{"compound": "CdHfO3 (cadmium hafnate)", "space_group": "No. 12", "method": "SevenNet-0 (machine-learned potential)", "unit cell volume (Z = 4) [Å³]": 282.7}
{"compound": "KBe2BO3F2", "space_group": "No. 155", "method": "PET-OMat-S (machine-learned potential)", "unit cell volume (hexagonal axes, Z = 3) [Å³]": 336.7, "volume per atom [Å³]": 12.47}